Simulation summary

r²SCAN gives Ti₄ZnGa₅ (P4/m, No. 83) an unscreened Drude ħω_p of 3.29 eV, a lowest of the three principal unscreened plasma energies of 2.97 eV, a lowest plasmon energy of 15.87 eV, a solar absorptivity of the opaque material of 46 %, a visible light transmittance of a 10 nm film of 24 % and a hyperbolic window width of 0.00 eV.
r²SCAN predicts that NiRuCuSi (F-43m) has an unscreened Drude ħω_p of 5.09 eV, a lowest plasmon energy of 20.57 eV, a Q_LSP (−ε′/ε″) at 633 nm of 0.26, a solar absorptivity of the opaque material of 42 %, a visible light transmittance of a 10 nm film of 30 % and a mean interband ε″ (800–2500 nm) of 31.